Simulation summary

When Sr$_2$PdTiO$_6$ (P-62c, No. 190) is calculated with DFT-r2SCAN, the cell volume (40 atoms) is 494.0 Å³ and the volume per atom is 12.35 Å³.
When HgZn$_4$S$_5$ (I-4, No. 82) is calculated with PET-OMat-S+D3(BJ) (machine-learned potential), the unit cell volume is 411.3 Å³ and the number of formula units Z is 2.
When Pt5Se4 (P21/c) is calculated with HSEsol, the cell volume is 324.7 Å³ and the number of formula units Z is 2.
When Ba$_2$Ir$_2$Al$_7$In (P2/m, No. 10) is calculated with DFT-HSE06, the unit-cell volume is 263.7 Å³, the number of formula units Z is 1 and the volume per atom is 21.97 Å³.
When Sr4GeSeI2 (P2/m) is calculated with DFT (LDA), the cell volume (8 atoms) is 269.5 Å³.
When MoRuAu (I4mm, No. 107) is calculated with optB88-vdW, the unit cell volume is 96.87 Å³, the number of formula units Z is 2 and the volume per atom is 16.15 Å³.
We ran DFT-PBEsol on Lu$_3$Pt$_2$NiBi$_3$ (Imm2, No. 44) and found that its volume of the conventional unit cell is 409.9 Å³ and its number of atoms in the cell is 18.
When zinc-blende CdSe (F-43m, No. 216) is calculated with DFT-PBEsol, the cell volume V (8 atoms) is 225.9 Å³.
We ran r²SCAN+rVV10 on ReSb5O12(SO4)4 (P-1) and found that its conventional cell volume (Z = 1) is 459.0 Å³.
We ran DFT-r2SCAN on LiTb$_{16}$P$_{15}$ (Im-3m, No. 229) and found that its cell volume V (Z = 2) is 1488 Å³.
When CdHg$_2$SSe$_2$ (Cmc2$_1$, No. 36) is calculated with PET-OMAD-S (machine-learned potential), the volume of the conventional unit cell (Z = 4) is 656.7 Å³.
When CuPt$_6$S$_{14}$ (P-1, No. 2) is calculated with DFT-r2SCAN, the cell volume V (Z = 1) is 418.5 Å³.
We ran WC on TaRhPtCu (F-43m, No. 216) and found that its cell volume is 233.4 Å³, its number of formula units Z is 4 and its volume per atom is 14.59 Å³.
When β-Ca2SiO4 (P21/c) is calculated with r²SCAN+rVV10, the unit cell volume is 339.4 Å³, the number of formula units Z is 4 and the volume per atom is 12.12 Å³.
We ran DFT-PBE on Pb2ZrTiO6 (P4mm) and found that its conventional cell volume is 140.8 Å³ and its number of atoms in the cell is 10.
When zircon-type BiVO$_4$ is calculated with revTPSS, the unit-cell volume (Z = 4) is 347.5 Å³ and the volume per atom is 14.48 Å³.
We ran CHGNet 0.3.0 (machine-learned potential) on Y$_2$GaIn$_2$As (Amm2, No. 38) and found that its unit cell volume is 288.7 Å³ and its number of atoms in the cell is 12.
We ran DFT-PBEsol on SnTi$_3$O$_8$ (P3m1, No. 156) and found that its unit cell volume (Z = 1) is 304.2 Å³.
When AgTaO$_3$ (R-3c, No. 167) is calculated with DFT (LDA), the volume of the unit cell (hexagonal axes, 30 atoms) is 349.0 Å³.
When Cs$_2$LiCrCl$_6$ (P-3m1, No. 164) is calculated with r²SCAN+U+rVV10, the cell volume is 261.9 Å³, the number of atoms in the cell is 10 and the volume per atom is 26.19 Å³.
When 4H-SiC is calculated with PET-OMAD-S+D3(BJ) (machine-learned potential), the cell volume V (Z = 4) is 81.35 Å³ and the volume per atom is 10.17 Å³.
We ran r²SCAN+SOC on In4SnSb (P4/mmm) and found that its unit cell volume (Z = 1) is 161.9 Å³ and its volume per atom is 26.99 Å³.
We ran r²SCAN+rVV10 on Au2(SeO3)2(SeO4) (Cmc21) and found that its conventional cell volume is 871.2 Å³ and its number of formula units Z is 4.
We ran DFT-PBEsol on BiInS3 (P21/m) and found that its volume of the unit cell is 249.0 Å³, its number of atoms in the cell is 10 and its volume per atom is 24.90 Å³.